Calculated properties

Formula; Symmetry; Theory; Remark; K/G; Longitudinal wave velocity [km s⁻¹]; Shear-wave speed cs [km s⁻¹]; Mean acoustic wave velocity [km s⁻¹]; Characteristic Debye temperature Θ [K]; Amorphous limit of the lattice thermal conductivity [W/m-K]
K₂Li₁₄Zr₃O₁₄; Immm; r2SCAN; -; 1.67; 7.11; 4.10; 4.56; 617; 1.8
Zr6C3O2N; C2/m; r2SCAN; metallic, and in good metals electrons carry most of the heat; 1.57; 7.72; 4.53; 5.02; 642; 1.7
La₂Rh₄GaP₃; P4̄m2; r2SCAN; metallic, and in good metals electrons carry most of the heat; 2.91; 5.29; 2.57; 2.88; 333; 0.87
Sc2MnInC; P4/mmm; r2SCAN; metallic, and in good metals electrons carry most of the heat; 1.29; 6.28; 3.88; 4.28; 496; 1.2
V₂Fe₂Co₂GaAl; P4̄m2; r2SCAN; metallic, and in good metals electrons carry most of the heat; 1.55; 6.71; 3.95; 4.38; 572; 1.6
AgCd₂AlO₄; I4̄2m; r2SCAN; -; 5.37; 4.78; 1.85; 2.10; 257; 0.80
TiW4Si10; I4/mmm; r2SCAN; metallic, and in good metals electrons carry most of the heat; 1.14; 7.29; 4.63; 5.09; 636; 1.6
Mg₂ZnGa; P4/mmm; r2SCAN; metallic, and in good metals electrons carry most of the heat; 4.00; 4.17; 1.80; 2.04; 232; 0.63
Ni₄CuSn; C2/m; r2SCAN; metallic, and in good metals electrons carry most of the heat; 2.95; 5.32; 2.57; 2.89; 375; 1.1
Ba₂GeTe₂Se₂; P2₁/m; r2SCAN+rVV10; -; 2.04; 3.05; 1.66; 1.85; 170; 0.34
tristrontium tungstate (Sr₃WO₆); C2/m; r2SCAN; -; 3.03; 5.22; 2.50; 2.81; 340; 0.94
PdInGe; F-43m; r2SCAN; metallic, and in good metals electrons carry most of the heat; 4.55; 3.97; 1.63; 1.85; 203; 0.55
TiMn₄Sn; F4̄3m; r2SCAN; metallic, and in good metals electrons carry most of the heat; 0.91; 4.37; 2.91; 3.19; 388; 0.95
LiMgAsO₄; Pnma; r2SCAN; -; 1.52; 6.64; 3.93; 4.35; 587; 1.7
Ca₇LaN₃; P3m1; r2SCAN+rVV10; metallic, and in good metals electrons carry most of the heat; 3.07; 4.47; 2.13; 2.40; 239; 0.55
YInSeS; R3m; r2SCAN+rVV10; -; 1.92; 3.54; 1.96; 2.19; 217; 0.46
Fe₂Co₂Ge; R3̄m; r2SCAN; metallic, and in good metals electrons carry most of the heat; 2.07; 5.92; 3.21; 3.58; 470; 1.3
C₂₀H₂₈MgNa₂O₂₆; C2/m; r2SCAN+rVV10; -; 3.12; 4.33; 2.05; 2.31; 328; 1.1
Ta₃AsSe₃; P6₃/m; r2SCAN; metallic, and in good metals electrons carry most of the heat; 1.80; 4.14; 2.34; 2.60; 279; 0.64
BaRh₂SnAs; I4mm; r2SCAN; metallic, and in good metals electrons carry most of the heat; 1.89; 3.89; 2.17; 2.41; 251; 0.56
VCoRu₂; P4/mmm; r2SCAN; metallic, and in good metals electrons carry most of the heat; 2.02; 6.52; 3.56; 3.97; 508; 1.4
Ba2In3Bi2; C2/m; r2SCAN+rVV10; metallic, and in good metals electrons carry most of the heat; 2.78; 2.53; 1.25; 1.40; 128; 0.26
RbScO2; R-3m; r2SCAN; -; 1.63; 6.48; 3.76; 4.18; 508; 1.3
Rb2Ba6Sb5HO; I4/mcm; r2SCAN+rVV10; -; 1.63; 3.20; 1.86; 2.06; 185; 0.35